Calculated properties

## chalcopyrite AgGaS2 (space group I-42d), interstitial Ag, in the growth that favours it most
r²SCAN with HSE06 band edges results
formation energy for E_F in the middle of the band gap: 1.23 eV

## orthorhombic Ca2Si(001)/orthorhombic ZnSiN2(010) interface
r²SCAN+rVV10 results
work of separation: 1.72 J/m^2
shortest interatomic distance across the interface: 1.81 Å
potential step due to the interface dipole: -1.86 eV

## InSr2Ge2 (space group P4/mbm)
r2SCAN results
theoretical bandgap: 0.00 eV

## Au3RhLa4 (space group Pmm2)
r2SCAN results
mean atomic volume: 26.8 A^3/atom

## InPuO6H2 (space group P-1)
r2SCAN results
energy above the ground-state hull: 90 meV atom⁻¹
atomisation energy per atom: 4.52 eV per atom
mass density: 6.56 g/cm^3
formation enthalpy with spin-orbit coupling: -1.836 eV per atom

## IrCo7 (space group Fm-3m)
r2SCAN results
mean atomic volume: 11.5 A^3/atom

## Sn2Ga2SrBa2 (space group Immm)
r2SCAN results
mean net atomic charge of Ba from Bader analysis: 1.16 e
mean net atomic charge of Sr from Bader analysis: 1.39 e
mean net atomic charge of Ga from Bader analysis: -0.60 e
mean net atomic charge of Sn from Bader analysis: -1.26 e

## Ir3Rh2Ni (space group C2/c)
r2SCAN results
N(E_F) including spin-orbit coupling: 1.15 per eV per atom
atomization energy per atom with SOC: 5.71 eV per atom

## epsilon-In2S3, conduction electrons
r²SCAN + SOC results
peak thermoelectric power factor per relaxation time at room temperature: 1.3 ×10¹⁰ W/(m K² s)
peak thermoelectric power factor per relaxation time at 600 K: 3.5 ×10¹⁰ W/(m K² s)
peak thermoelectric power factor per relaxation time at 900 K: 6.3 ×10¹⁰ W/(m K² s)

## OsKF6 (space group R-3)
r²SCAN shifted to the HSE06 gap results
n(E ⊥ c) at 589 nm: 1.61
refractive index n in the crystallographic c direction at λ = 589 nm: 1.63

## Hg2Li2TeO6 (space group C2/m)
r2SCAN results
mean net atomic charge of Li from Bader analysis: 0.91 e
mean net atomic charge of Hg from Bader analysis: 0.99 e
mean net atomic charge of Te from Bader analysis: 3.33 e
mean net atomic charge of O from Bader analysis: -1.19 e

## Cu8BaAs4 (space group I4/m)
r2SCAN results
5p-projected electron count per Ba site in the occupied bands: 6.0
centre of gravity of the occupied Ba 5p states with respect to the Fermi energy: -14.08 eV
3d-projected electron count per Cu site in the occupied bands: 9.7
centre of gravity of the occupied Cu 3d states with respect to the Fermi energy: -3.12 eV
4s-projected electron count per As site in the occupied bands: 1.7
centre of gravity of the occupied As 4s states with respect to the Fermi energy: -11.53 eV